Computed values

AuAlSe2 in I-42d, No. 122 by DFT-PBEsol (remark: doubtful: the gap is so narrow that the bands may be inverted) → hole conductivity effective mass (directional harmonic mean) 0.103 m0